orthorhombic HfZr₂PtAuNiAl₃ [Imm2] / DFT (r2SCAN) / volume of the conventional unit cell (36 atoms): 621.7 Å³ / volume per atom: 17.27 Å³
tetragonal LiMn₂O₄ / DFT (r2SCAN) / unit cell volume: 280.0 Å³ / number of atoms in the cell: 28
Ta3B4 [Immm] / hybrid DFT (HSE06) / unit cell volume: 143.7 Å³ / number of formula units Z: 2 / volume per atom: 10.26 Å³
monoclinic Y₅Pb₂O₁₂ [C2/m] / hybrid DFT (HSE06) / conventional cell volume: 535.7 Å³ / number of formula units Z: 2
monoclinic InGa₅P₃SbAs₂ [Pm] / PW91 / volume of the conventional unit cell: 291.0 Å³ / number of formula units Z: 1
zinc-blende SnTe / PET-MAD-S 1.6 (machine-learned potential) / unit cell volume (Z = 4): 367.9 Å³
orthorhombic CdCrSe₂ [I2₁2₁2₁] / DFT (r2SCAN) / unit-cell volume: 400.0 Å³ / number of formula units Z: 4
monoclinic TlPtO₃ [C2/m] / rev-vdW-DF2 / volume of the conventional unit cell: 349.0 Å³ / number of formula units Z: 4